| crystal | symmetry | system | functional | remark | result | lab value |
|---|---|---|---|---|---|---|
| indium(III) telluride (In<sub>2</sub>Te<sub>3</sub>) | Imm2 | n-type carriers | r2SCAN with spin–orbit coupling | The undoped crystal's own electrons and holes change the coefficient by 10 μV/K or more up to 10¹⁹ per cm³ at 900 K, and the second set's often at heavier doping and lower temperature too. Those values hang on the gap, and on giving electrons and holes the same relaxation time. r2SCAN usually makes a gap too narrow. HSE06 gives these bands a gap of 0.86 eV | maximum S²σ/τ at 300 K 15 ×10¹⁰ W/(m K² s); maximum S²σ/τ at 600 K 47 ×10¹⁰ W/(m K² s); maximum S²σ/τ at 900 K 78 ×10¹⁰ W/(m K² s) | - |
| Na4CdU3N8 | R-3m | interstitial H | r2SCAN with HSE06 band edges | - | donor level (+1/0) above E<sub>v</sub> 1.78 eV; donor level (+1/0) below E<sub>c</sub> 0.50 eV | - |
| Sc<sub>2</sub>RhGa<sub>5</sub> | I4/mmm | - | r²SCAN | - | resistivity–mean free path product along the worst axis 14.5 ×10⁻¹⁶ Ω m² | - |
| γ-yttrium disilicate | P2<sub>1</sub>/c | Al replacing Si | r2SCAN with HSE06 band edges | further charges may be stable | number of unpaired spins in charge state 0 1; number of unpaired spins in charge state -1 0.00 | - |
| orthorhombic InS(101) covered by hexagonal InN(10-10) | - | - | r2SCAN+rVV10 | - | W<sub>sep</sub> 1.38 J/m²; shortest film–substrate distance 2.18 Å; interfacial dipole -0.995 eV | - |
| La<sub>2</sub>AlS | Cmcm | - | r²SCAN | - | shear modulus 21 GPa; elastic modulus 56 GPa | - |
| 10H-ZnS | P63mc | - | r²SCAN | - | max. thickness-shear k² 0.4 %; maximum clamped-film piezoelectric constant e<sub>31</sub>,f 0.14 C m⁻²; maximum energy harvesting figure of merit 0.3 GPa | - |
| Ba<sub>3</sub>Sr<sub>4</sub>Mg<sub>2</sub> | C2/m | - | r²SCAN | - | elastic modulus c<sub>44</sub> 5.7 GPa; elastic modulus c<sub>55</sub> 11.0 GPa; elastic modulus c<sub>66</sub> 10.6 GPa; elastic modulus c<sub>15</sub> 0.9 GPa; elastic modulus c<sub>25</sub> 0.0 GPa; elastic modulus c<sub>35</sub> -1.4 GPa | - |
| Ba2Ca(BO3)2 | R-3m | - | r2SCAN shifted to the HSE06 gap | - | refractive index extrapolated to infinite wavelength 1.77; ε<sub>∞</sub> 3.15; real part of the complex refractive index at 589 nm 1.79; double refraction at long wavelengths 0.085; 589 nm birefringence 0.089; V<sub>d</sub> 54 | - |
| double perovskite strontium aluminum tantalate | Fm-3m | - | HSE | - | ε<sub>∞</sub> 3.86; real part of the refractive index 1.96; double refraction 0.000; reflectance in the transparent region below the gap 0.106; electronic polarisability 13.8 Å³ per formula unit | - |
| CaCu<sub>2</sub>O<sub>3</sub> | Pmmn | at 600 K | r²SCAN | - | lattice contribution to the thermal conductivity parallel to a 5.0 W/(m K); lattice thermal conductivity along the b axis 4.8 W/(m K); lattice thermal conductivity along [001] 1.8 W/(m K) | - |
| CuPt-ordered In<sub>2</sub>AsP | R3m | P self-interstitial | HSE | - | double donor level (+2/+1) above E<sub>v</sub> 0.08 eV; double donor level (+2/+1) below E<sub>c</sub> 0.75 eV; donor level (+1/0) above E<sub>v</sub> 0.32 eV; donor level (+1/0) below E<sub>c</sub> 0.51 eV | - |
| CrMn<sub>2</sub>AsN | I-42m | - | r²SCAN | - | Drude plasma frequency 2.86 eV; root-mean-square Fermi velocity 3.60 ×10⁵ m/s; ρ·λ 22.9 ×10⁻¹⁶ Ω m²; plasma frequency along the direction where it is lowest 1.24 eV; ω<sub>p</sub>,max 3.39 eV; figure of merit ρλ along the optimal transport axis 16.7 ×10⁻¹⁶ Ω m² | - |
| Sc<sub>2</sub>WO<sub>6</sub> | P4<sub>2</sub>/mnm | n-type carriers | HSE06 with spin–orbit coupling | - | absolute Seebeck coefficient S(T = 300 K) at doping level N = 1e+18 cm⁻³ -653 μV K⁻¹; absolute Seebeck coefficient S(T = 300 K) at doping level N = 1e+19 cm⁻³ -455 μV K⁻¹; absolute Seebeck coefficient S(T = 300 K) at doping level N = 1e+20 cm⁻³ -260 μV K⁻¹; absolute Seebeck coefficient S(T = 300 K) at doping level N = 1e+21 cm⁻³ -83 μV K⁻¹ | - |
| CaNiCu<sub>2</sub> | R3m | - | r²SCAN | - | volume-normalized absorption cross section of a small nanosphere in water (400–700 nm) 20 μm²/μm³; volume-normalized absorption cross section of a small nanosphere in water (700–1350 nm) 7.8 μm²/μm³ | - |
| MnZrNbO<sub>6</sub> | P4<sub>2</sub>nm | - | r2SCAN+U | - | ⟨μ<sub>spin</sub>(Mn)⟩ including induced moments 4 Bohr magnetons | - |
| quartz-type germanium dioxide | - | - | r²SCAN | - | bulk modulus divided by modulus of rigidity 1.51; longitudinal acoustic velocity 4.28 km/s; sound velocity v<sub>T</sub> (shear mode) 2.54 km/s; average speed of sound 2.81 km/s; Debye temperature 350 K; lower limit of lattice thermal conductivity 0.91 W/(m K) | longitudinal speed of sound 4.1 km/s (α-quartz, polycrystal), transverse speed of sound 2.55 km/s (α-quartz, polycrystal); GeO2 (tetragonal, P42/mnm): Debye temperature 870 K |
| K<sub>2</sub>BiScTe<sub>4</sub> | P2/m | - | r2SCAN+rVV10 | - | ΔE<sub>hull</sub> 8 meV per atom; E<sub>coh</sub> 3.43 eV per atom; mass density 5.10 g/cm^3; formation enthalpy with spin-orbit coupling -1.061 eV per atom | - |
| Ag2ZnSiTe4 | I-4 | - | HSE | - | computed minimum direct band gap 1.563 eV | - |
| Cs<sub>2</sub>MgSn | Cmcm | - | r²SCAN | - | incompressibility 12 GPa | - |
| TaP | I41md | - | r²SCAN | - | average volume per atom 15.7 Å³ per atom | - |
| BaCu<sub>3</sub>As<sub>2</sub> | C2/m | - | r²SCAN | - | minimum copper–arsenic bond distance d<sub>min</sub> 2.39 Å; minimum barium–arsenic bond distance d<sub>min</sub> 3.32 Å | - |
| K2CO3 | P21/c | - | r²SCAN | - | first-order pressure coefficient of the electronic gap 245 meV/GPa; computed volume deformation potential of the band gap a<sub>V</sub> -6.30 eV; computed a<sub>V</sub> (lowest direct gap) -6.53 eV; modulus of hydrostatic compression 25.7 GPa | - |
| LaAgSeS | P3m1 | - | SevenNet-0 (machine-learned potential) | - | average volume per atom 27.7 Å³ per atom | - |